Computed values

Calculations on BaBiS2F (P4/nmm) with r²SCAN+rVV10 shifted to the HSE06 gap yield a computed absorption onset energy minus bandgap of 0.01 eV, a photon energy hν at the 10 per micron onset of direct absorption of 1.81 eV and a limiting efficiency of a 0.5-micrometre-thick solar cell based on the direct absorption spectrum of 33.1 %.
With r²SCAN+U shifted to the HSE06 gap, we obtain for Ca2LaMoO6 (P-1) a computed absorption onset energy minus bandgap of 0.10 eV, a photon energy hν at the 10 per micron onset of direct absorption of 3.84 eV, an absorption coefficient at 589 nm from direct transitions of 1.0 per μm and a limiting efficiency of a 0.5-micrometre-thick solar cell based on the direct absorption spectrum of 14.7 %.
Calculations on ordered Mg0.4Cd0.2Zn0.4Te (I-4m2) with r²SCAN+rVV10 shifted to the HSE06 gap yield a computed absorption onset energy minus bandgap of 0.06 eV, a photon energy hν at the 10 per micron onset of direct absorption of 3.16 eV, an absorption coefficient at 589 nm from direct transitions of 0.00 per μm and a limiting efficiency of a 0.5-micrometre-thick solar cell based on the direct absorption spectrum of 14.3 %.
Calculations on Na2Cd2Se2S (C2/m) with r²SCAN+rVV10 shifted to the HSE06 gap yield a computed absorption onset energy minus bandgap of 0.08 eV, a photon energy hν at the 10 per micron onset of direct absorption of 3.25 eV, an absorption coefficient at 589 nm from direct transitions of 0.00 per μm and a limiting efficiency of a 0.5-micrometre-thick solar cell based on the direct absorption spectrum of 16.3 %.